compound; space group; case; theory; remark; result
AlO; Imm2; on the lattice of GaO; PET-OMAD-S (machine-learned potential); without LO-TO splitting; highest phonon wavenumber at q = 0 (without LO–TO splitting) 638 cm-1
UHfNb2C4; R3m; -; r2SCAN; the magnetic order is undecided; magnetic moment per atom 0.2 μB/atom
YCu2Se3; C2/m; -; r2SCAN; -; "ω_p 1.99 eV; rms Fermi velocity ⟨v_F²⟩^(1/2) 2.38 ×10⁵ m/s; resistivity–mean free path product (ρλ) 31.1 ×10⁻¹⁶ Ω m²; smallest intraband plasma frequency 1.31 eV; largest principal plasma frequency 2.77 eV; electrical resistivity times electron mean free path (ρ·λ) for transport along the best axis 16.3 ×10⁻¹⁶ Ω m²"
K4Na2PAs; P-6m2, hexagonal; at the lattice parameters of K4Na2PSb; PET-OMat-S (machine-learned potential); -; lowest zone-center optical phonon frequency (negative if imaginary) 56.63 cm-1
Nb2W2Mo3; C2/m, monoclinic; -; r2SCAN; -; ρλ figure of merit along the worst transport axis 9.94 ×10⁻¹⁶ Ω m²
Nb2Ga0.75Sn0.25C; P63/mmc, hexagonal; random mixed crystal; r2SCAN; -; "mean nearest-neighbor Nb–Ga bond distance 2.86 Å; mean nearest-neighbor Nb–Sn bond distance 2.89 Å; average first-neighbour Ga–Ga interatomic distance 3.13 Å; mean nearest-neighbor Ga–Sn bond distance 3.19 Å; average first-neighbour Sn–Sn interatomic distance 3.24 Å"
Fe2CoPt3; P2/m; -; LDA; -; atomic volume 13 Å³/atom
BaTa4O11; P6322, hexagonal; -; HSE06; -; theoretical bandgap 5.0 eV
MoIr3 on ZnO(10-10); -; -; r2SCAN with HSE06 band edges; this method failed its lab check; "n-type Schottky barrier 0.06 eV; p-type Schottky barrier 2.44 eV"
Li6Nb2O7; P-1; holes; r2SCAN+SOC; The undoped crystal's own electrons and holes change the coefficient by 10 μV/K or more up to 10¹⁹ per cm³ at 600 K and up to 10²⁰ at 900 K, and the second set's often at heavier doping and lower temperature too. Those values hang on the gap, and on giving electrons and holes the same relaxation time. r2SCAN usually makes a gap too narrow. HSE06 gives these bands a gap of 1.28 eV; "Seebeck coefficient S at T = 900 K and doping concentration 1e+18 cm⁻³ 66 uV/K; Seebeck coefficient S at T = 900 K and doping concentration 1e+19 cm⁻³ 122 uV/K; Seebeck coefficient S at T = 900 K and doping concentration 1e+20 cm⁻³ 316 uV/K; Seebeck coefficient S at T = 900 K and doping concentration 1e+21 cm⁻³ 174 uV/K"
Mg3Nb2O8; Cmce, orthorhombic; -; r2SCAN; -; "pressure derivative of the band gap -4.1 meV/GPa; theoretical volumetric deformation potential of the energy gap 0.45 eV; theoretical dE_g^dir/d ln V -0.85 eV; K 111 GPa"
Hg4SSe2Te; Cmmm, orthorhombic; at the lattice parameters of Eu4SSe2Te; SevenNet-l3i5 (machine-learned potential); -; lowest zone-center optical phonon frequency (negative if imaginary) -151.3 cm-1